Computed values

- CuPbSm (space group P6_3mc): DFT (r2SCAN) superconducting temperature at other mu star without 4f moments (0.10) 0.00 K, superconducting temperature at other mu star without 4f moments (0.16) 0.00 K